DFT results

Nb<sub>3</sub>Co<sub>2</sub>Si [Fd-3m] | DFT (r2SCAN) | electric field gradient asymmetry η at the silicon nucleus 0.00
HfPd12Au6 [R-3] | DFT (r2SCAN) | electric field gradient asymmetry η at the hafnium nucleus 0.00
K2TcBr6 [Fm-3m] | r²SCAN+rVV10 | electric field gradient asymmetry η at the bromine nucleus 0.01 | magnitude of the Br quadrupole coupling constant 227 MHz | highest NQR transition frequency for Br 114 MHz
WPt<sub>2</sub>Cu [P4/mmm] | DFT (r2SCAN) | electric field gradient asymmetry η at the tungsten nucleus 0.00 | main component V<sub>zz</sub> of the EFG tensor at Cu 2.13 ×10²¹ V/m² | electric field gradient asymmetry η at the copper nucleus 0.00 | magnitude of the Cu quadrupole coupling constant 11.3 MHz | highest NQR transition frequency for Cu 5.66 MHz
LaAuSn [P6<sub>3</sub>/mmc] | DFT (r2SCAN) | electric field gradient asymmetry η at the lanthanum nucleus 0.00 | main component V<sub>zz</sub> of the EFG tensor at Sn -8.89 ×10²¹ V/m² | electric field gradient asymmetry η at the tin nucleus 0.00
WRh<sub>6</sub>Pt<sub>2</sub> [C2/m] | DFT (r2SCAN) | electric field gradient asymmetry η at the tungsten nucleus 0.15
NiThF<sub>6</sub> [Fm-3m] | r²SCAN+U | electric field gradient asymmetry η at the fluorine nucleus 0.00
Li<sub>2</sub>TiV<sub>3</sub>O<sub>8</sub> [R-3m] | r²SCAN+U | electric field gradient asymmetry η at the vanadium nucleus 0.78 | magnitude of the V quadrupole coupling constant 9.26 MHz | highest NQR transition frequency for V 1.86 MHz